fcc copper by r2SCAN meta-GGA -> phonon-limited resistivity at 300 K 1.7 μΩ cm; vs measured: resistivity = 1.72 μΩ cm (fcc, 293 K)
trigonal Al3Cu2 (P-3m1, no. 164), +1% (0001) biaxial strain by DFT (PBEsol) -> phonon-limited resistivity at 300 K 8.5 μΩ cm
CdPd (P-6m2) by r2SCAN meta-GGA -> phonon-limited resistivity at 300 K 5.7 μΩ cm
AuAg2In (P3m1) by DFT (PBEsol) -> phonon-limited resistivity at 300 K 7.0 μΩ cm